DFT results

Sr$_{3}$MoN$_{4}$ in Pbca, #61 was studied in HSE06, where its calculated smallest direct gap equals 3.26 eV and its calculated band gap with SOC equals 3.26 eV.

CsNb2PS10 in Pc was studied in r2SCAN+rVV10 shifted to the HSE06 gap, where its index of refraction for 589 nm light polarized perpendicular to the bc-plane equals 2.42, its refractive index n along [010] at λ = 589 nm equals 2.55 and its n$_{c}$(589 nm) equals 2.78.

Within r2SCAN+U shifted to the HSE06 gap, Na$_{3}$Cr$_{2}$MoO$_{6}$ in C2/m, #12 is found to have a photon energy at which the direct absorption coefficient reaches 1 μm⁻¹ of 4.15 eV, a calculated excess of the optical onset over the energy gap of 1.01 eV, a photon energy at which the direct absorption coefficient reaches 10 μm⁻¹ of 4.56 eV, a 589 nm absorption coefficient due to k-conserving transitions of 0.00 per μm and an ideal solar conversion efficiency of a 0.5 micron thick PV cell without phonon-assisted absorption of 0.0 %.

Within r2SCAN shifted to the HSE06 gap, Li5AlCl8 in Cmmm is found to have a RI at 589 nm (along a) of 1.72, a refractive index n along [010] at λ = 589 nm of 1.72 and a n$_{c}$(589 nm) of 1.73.

C$_{6}$H$_{6}$Se$_{6}$ in P2$_{1}$/c, #14 (in the unit cell of C$_{6}$H$_{6}$S$_{6}$) was studied in r2SCAN+SOC (remark: doubtful), where its average electron effective mass equals 1.24 m0.

Within r2SCAN+rVV10, RbAgH$_{2}$Br$_{4}$ in I222, #23 is found to have an electric field gradient (EFG) V$_{zz}$ at hydrogen nuclei of 0.46 ×10²¹ V/m², a H quadrupolar asymmetry parameter η$_{Q}$ of 0.00, an absolute value of eQV_zz/h at the hydrogen nucleus of 0.032 MHz, a highest nuclear quadrupole resonance frequency of hydrogen of 0.024 MHz, an electric field gradient (EFG) V$_{zz}$ at bromine nuclei of 24.5 ×10²¹ V/m² and a Br quadrupolar asymmetry parameter η$_{Q}$ of 0.60.

La$_{3}$Ga$_{5}$O$_{12}$ in Ia$\bar{3}$d, #230 was studied in r²SCAN, where its single-axis rms displacement u$_{rms}$ (La, 0 K) equals 0.032 angstrom, its single-axis rms displacement u$_{rms}$ (Ga, 0 K) equals 0.036 angstrom and its single-axis rms displacement u$_{rms}$ (O, 0 K) equals 0.054 angstrom.

Rb$_{2}$CaP$_{2}$O$_{6}$ in R$\bar{3}$m, #166 was studied in r²SCAN, where its r.m.s. amplitude of thermal vibration of Rb along the c-axis at T = 298 K equals 0.160 angstrom, its root-mean-square displacement of rubidium perpendicular to the c axis at 298 K equals 0.104 angstrom, its r.m.s. amplitude of thermal vibration of Ca along the c-axis at T = 298 K equals 0.083 angstrom, its root-mean-square displacement of calcium perpendicular to the c axis at 298 K equals 0.079 angstrom, its r.m.s. amplitude of thermal vibration of P along the c-axis at T = 298 K equals 0.075 angstrom and its root-mean-square displacement of phosphorus perpendicular to the c axis at 298 K equals 0.078 angstrom.